Simulation summary

Ni6Ga2N (P4/mmm) by r²SCAN → interband part of Im ε(ω) at a photon energy of 0.5 eV 48, interband part of Im ε(ω) at a photon energy of 0.75 eV 43, interband part of Im ε(ω) at a photon energy of 1 eV 46, interband part of Im ε(ω) at a photon energy of 1.25 eV 36, interband part of Im ε(ω) at a photon energy of 1.5 eV 24, interband part of Im ε(ω) at a photon energy of 2 eV 14
TiFeRhSn (F-43m, cubic) by r²SCAN → interband part of Im ε(ω) at a photon energy of 3 eV 17, interband part of Im ε(ω) at a photon energy of 5 eV 10
CaLaGa4 (Immm, orthorhombic) by r²SCAN → interband part of Im ε(ω) at a photon energy of 0.5 eV 21, interband part of Im ε(ω) at a photon energy of 0.75 eV 38, interband part of Im ε(ω) at a photon energy of 1 eV 30, interband part of Im ε(ω) at a photon energy of 1.25 eV 28, interband part of Im ε(ω) at a photon energy of 1.5 eV 23, interband part of Im ε(ω) at a photon energy of 2 eV 15
Ca3Ni4Si2 (C2/m) by r²SCAN → interband part of Im ε(ω) at a photon energy of 3 eV 8.7, interband part of Im ε(ω) at a photon energy of 5 eV 5.2